Calculated properties

HSE06 + SOC gives electron carriers in tetragonal Ba₉Ge₄O (space group No. 87) a peak thermoelectric power factor per relaxation time at 300 K for a thermopower magnitude of 100 μV/K or more of 5.1 ×10¹⁰ W/(m K² s).
r²SCAN+rVV10 predicts that a (102) slab of chalcopyrite silver indium selenide has a surface energy γ of 0.49 J/m2.
r²SCAN+rVV10 gives monoclinic Pb₂BaRb₂S₄ (space group No. 12) a valence-band separation E_v1 − E_v2 of 0.56 eV.
r²SCAN+rVV10 predicts that orthorhombic AlTe (aluminum monotelluride) (space group No. 42) has a hole DOS effective mass of 0.97 m₀, a N_v at 300 K of 2.4e+19 cm⁻³ and a valence-band separation E_v1 − E_v2 of 1.00 eV.
DFT (r2SCAN) gives hexagonal Zn₄NiY (space group No. 187) a Re(ε) at 633 nm of -2.7 and an ε_2 at 633 nm of 14.
DFT (r2SCAN) gives orthorhombic Zn₃Au₂ (space group No. 63) a worst-axis resistivity scaling figure of merit ρ_0 × λ of 14.7 ×10⁻¹⁶ Ω m².
DFT (r2SCAN) gives C on O's site next to interstitial Li in β-Ga2O3 (space group C2/m) (remark: the host may rearrange around C_O–Li_i(+3); the host may rearrange around C_O–Li_i(+4)) a (+3/+4) level relative to the valence band maximum of 0.85 eV.
DFT (r2SCAN) predicts that trigonal AgPd₂Ba₆ (space group No. 162) has a plasma frequency of 2.15 eV, an rms Fermi velocity ⟨v_F²⟩^(1/2) of 3.80 ×10⁵ m/s, a resistivity–mean free path product (ρλ) of 42.4 ×10⁻¹⁶ Ω m², a minimum plasma energy ħω_p of 2.04 eV, a ħω_p (max) of 2.34 eV and a ρλ product along the best axis of 34.0 ×10⁻¹⁶ Ω m².
hybrid DFT (HSE06) predicts that hexagonal GaCa₂SiAs (space group No. 194) has a computed bandgap of 0.00 eV.
r²SCAN+rVV10 predicts that the (110) surface of B2SO6 (space group P21/c) has a surface energy γ of 0.26 J/m2.
G0W0+BSE gives trigonal Li₂TiF₆ (lithium hexafluorotitanate) (space group No. 162) (on the lattice of Li2HfF6) an E_B of the lowest-lying direct exciton of 3.420 eV, a lowest bright exciton energy of 7.010 eV and an index of refraction at 589 nm (excitons included) of 1.540.
SOGGA predicts that the Ga(Sn) defect in rhombohedral SnAg₃Se₃ (space group No. 148) (1 in 4) (remark: doubtful: it includes the strain energy of another functional's geometry) has a substitutional energy of 0.27 eV.
r²SCAN+rVV10 predicts that rhombohedral NbS₂ (niobium disulfide) (space group No. 166) has an avg. Bader vol. (Nb) of 12.1 Å3 and an avg. Bader vol. (S) of 25.9 Å3.
BEEF-vdW gives monoclinic W₂NbS₄Te₂ (space group No. 8) (at 3 GPa) a volume of 20.4 A^3/atom.
DFT (r2SCAN) gives tetragonal Sn₄Ir₃RhCa₂ (space group No. 115) a plasma frequency of 3.57 eV, an rms Fermi velocity ⟨v_F²⟩^(1/2) of 4.81 ×10⁵ m/s, a resistivity–mean free path product (ρλ) of 20.1 ×10⁻¹⁶ Ω m², a minimum plasma energy ħω_p of 2.17 eV, a ħω_p (max) of 4.09 eV and a ρλ product along the best axis of 15.3 ×10⁻¹⁶ Ω m².
r²SCAN+rVV10 predicts that orthorhombic Be₂ZnTe₃ (space group No. 44) (temperature: 300) has a κ_L along the highest-κ direction at 300 K (r2SCAN, BTE) of 25.03 W/(m·K), an isotropic average of the lattice thermal conductivity tensor at 300 K without isotopic disorder (phonon Boltzmann equation, r2SCAN meta-GGA) of 23.73 W/(m·K), a four-phonon (4ph) share of scattering among the phonons responsible for heat transport at 300 K from the Peierls–Boltzmann equation in r2SCAN of 8.4 %, a r2SCAN BTE mean free path Λ_50 at 50% thermal conductivity accumulation at 300 K of 159.9 nm, a κ_lat along the a axis at 300 K from the phonon Boltzmann equation in r2SCAN of 18.97 W/(m·K) and a r2SCAN lattice thermal conductivity κ_L in the b direction at 300 K from the phonon Boltzmann equation of 25.03 W/(m·K).
r²SCAN+rVV10 predicts that monoclinic UTeBr₃ (space group No. 13) has a n(U 6d) per atom summed over filled states of 2.3, a n(U 5f) per atom summed over filled states of 2.9, an occupied U 5f band center relative to the valence band maximum of -0.87 eV, a n(Te 5s) per atom summed over filled states of 1.8, an occupied Te 5s band center relative to the valence band maximum of -10.35 eV and a n(Te 5p) per atom summed over filled states of 4.0.
hybrid DFT (HSE06) predicts that monoclinic C₄H₇BrINTe₂ (space group No. 9) (-1% uniaxial strain along [001]) has a computed bandgap of 2.73 eV.
DFT (LDA) predicts that the Sb(Te) defect (site 1 of 4) in monoclinic ZrSeTe (space group No. 8) (1 in 12) (remark: doubtful: it includes the strain energy of another functional's geometry) has a substitutional energy of 1.33 eV.
hybrid DFT (HSE06) gives orthorhombic Si₂CN₄ (space group No. 41) (+1.2% uniaxial strain along [100]) a softest optical mode frequency at q = 0 (negative if unstable) of 105.6 cm^-1.
DFT (r2SCAN) gives Co6Ge2B (space group Amm2) an average net Bader charge per Co atom of 0.09 e, an average net Bader charge per Ge atom of -0.08 e and an average net Bader charge per B atom of -0.38 e.
r²SCAN+rVV10 with HSE06 band edges predicts that Cmcm ScGe2(001) on F-43m GaN(110) (remark: this method failed a lab check: a barrier's change between two metals on one substrate) has an n-type Schottky barrier height of 0.671 eV and a p-type Schottky barrier height of 2.33 eV.
DFT (r2SCAN) predicts that filled skutterudite GaCo₄Sb₁₂ has a compression modulus of 91 GPa.
DFT (r2SCAN) gives V2Ga2Al7 (space group C2/m) a magnetization M of 0.00 Bohr magnetons per atom.